Na2CuPS4 in I-4, lattice parameters set to Ag2CuPS4 values
functional: PBEsol
softest optical mode frequency at q = 0 (negative if unstable): -49.46 cm-1
average ε_∞: 5.487
n_∞ (orientational average): 2.342
birefringence Δn (n_e − n_o): 0.220

MgNi2B2 in I4/mmm
functional: MACE-MPA-0 (machine-learned potential)
softest optical mode frequency at q = 0 (negative if unstable): 178.5 cm-1

ordered CuAlTe1.5S0.5 in C2
functional: PET-OMat-S (machine-learned potential)
softest optical mode frequency at q = 0 (negative if unstable): 55.43 cm-1

PbSnSe2 in P4/mmm, -1.6% biaxial strain in the (001) plane
functional: BEEF-vdW
softest optical mode frequency at q = 0 (negative if unstable): -62.58 cm-1

ordered Hf3Te0.5Se1.5 in Amm2, lattice parameters set to Ti6TeSe3 values
functional: rVV10
softest optical mode frequency at q = 0 (negative if unstable): 78.74 cm-1

Ga2BAs2Sb in P3m1
functional: PET-OMAD-S (machine-learned potential)
softest optical mode frequency at q = 0 (negative if unstable): 23.55 cm-1

CaZnGa2Al in I-4m2, (001) in-plane biaxial strain of +1.5%
functional: PET-OMAD-S (machine-learned potential)
softest optical mode frequency at q = 0 (negative if unstable): 67.67 cm-1

ordered Ga0.8Al0.2As0.6Sb0.4 in R3m, (10-10) in-plane biaxial strain of +2.4%
functional: PBEsol
softest optical mode frequency at q = 0 (negative if unstable): 36.32 cm-1

Ca2GeSiN4 in I-4
functional: PET-OMAD-S+D3(BJ) (machine-learned potential)
softest optical mode frequency at q = 0 (negative if unstable): 167.0 cm-1

CdO in P6_3mc
functional: r²SCAN
softest optical mode frequency at q = 0 (negative if unstable): 36.00 cm-1

SrLa2S2F4 in I4/mmm
functional: HISS
softest optical mode frequency at q = 0 (negative if unstable): 75.28 cm-1

GaGe2P in I-42d
functional: PET-OMat-S (machine-learned potential)
softest optical mode frequency at q = 0 (negative if unstable): 80.19 cm-1
average κ_L at 300 K: 17.75 W/(m·K)
lattice thermal conductivity perpendicular to the c axis at 300 K: 18.69 W/(m·K)
c-axis lattice thermal conductivity at 300 K: 15.87 W/(m·K)
isotropic average of the lattice thermal conductivity tensor at 300 K in the absence of isotopic disorder: 18.73 W/(m·K)

Ba3ZnO in Pm-3m
functional: AM05
softest optical mode frequency at q = 0 (negative if unstable): 26.48 cm-1

Li2MgHgF6 in R3, +3% uniaxial strain along [0001]
functional: r²SCAN
softest optical mode frequency at q = 0 (negative if unstable): 100.5 cm-1
average ε_∞: 2.374
n_∞ (orientational average): 1.541
birefringence Δn (n_e − n_o): -0.010

Sc4ZrN5 in I4/m
functional: PBEsol
softest optical mode frequency at q = 0 (negative if unstable): 240.4 cm-1

ScHfMo4 in F-43m, at 2.5 GPa
functional: r²SCAN
softest optical mode frequency at q = 0 (negative if unstable): 141.5 cm-1

Nb4Rh4Ga2BiSb in I-4, lattice parameters set to Nb4Co4Ga2BiSb values
functional: r²SCAN
softest optical mode frequency at q = 0 (negative if unstable): 112.6 cm-1

VSiO2 in R-3m
functional: SevenNet-l3i5 (machine-learned potential)
softest optical mode frequency at q = 0 (negative if unstable): 240.2 cm-1

Nb3Fe in Fm-3m, lattice parameters set to Nb3Ru values
functional: r²SCAN
softest optical mode frequency at q = 0 (negative if unstable): 187.0 cm-1

BaFeO3 in Pm-3m, (001) in-plane biaxial strain of -0.75%
functional: BEEF-vdW
softest optical mode frequency at q = 0 (negative if unstable): -29.54 cm-1

ZrZn6 in Fm-3m
functional: PBEsol
softest optical mode frequency at q = 0 (negative if unstable): 70.75 cm-1
electron-phonon coupling constant λ: 1.464
electron mean free path at 300 K: 1.871 nm

B2 CoAl, (111) in-plane biaxial strain of +1%
functional: LDA
softest optical mode frequency at q = 0 (negative if unstable): 333.6 cm-1

Pb2Mn2S3Te in Pm
functional: HSE06
remark: not the ground state
softest optical mode frequency at q = 0 (negative if unstable): 29.77 cm-1

ordered In0.4Ga0.6As0.8P0.2 in I-4m2
functional: PBEsol
softest optical mode frequency at q = 0 (negative if unstable): 48.66 cm-1
average κ_L at 300 K: 18.47 W/(m·K)
lattice thermal conductivity perpendicular to the c axis at 300 K: 21.00 W/(m·K)
isotropic average of the lattice thermal conductivity tensor at 300 K in the absence of isotopic disorder: 18.61 W/(m·K)

CdTiSO6 in P312
functional: PBEsol
softest optical mode frequency at q = 0 (negative if unstable): 45.42 cm-1
average ε_∞: 4.835
n_∞ (orientational average): 2.199
birefringence Δn (n_e − n_o): -0.327

Ti2Se3 in R-3c
functional: LDA
softest optical mode frequency at q = 0 (negative if unstable): 90.92 cm-1

ScMnC2 in P4/nmm
functional: PET-OMat-S (machine-learned potential)
softest optical mode frequency at q = 0 (negative if unstable): 121.4 cm-1

SrLa2AlC in P4/mmm
functional: MACE-MPA-0 (machine-learned potential)
softest optical mode frequency at q = 0 (negative if unstable): -73.97 cm-1

HRhS2 in Pmn21, +2% biaxial strain in the (010) plane, other dimensions held
functional: rVV10
softest optical mode frequency at q = 0 (negative if unstable): 88.52 cm-1

CuSiAsO in R3m
functional: SevenNet-0 (machine-learned potential)
softest optical mode frequency at q = 0 (negative if unstable): 38.72 cm-1

CaZrGeO5 in C2/c, (001) in-plane biaxial strain of -1.6%
functional: r²SCAN
softest optical mode frequency at q = 0 (negative if unstable): -50.98 cm-1
average ε_∞: 3.635
n_∞ (orientational average): 1.907

Tl2CrF6 in P-3m1
functional: r²SCAN
softest optical mode frequency at q = 0 (negative if unstable): 40.16 cm-1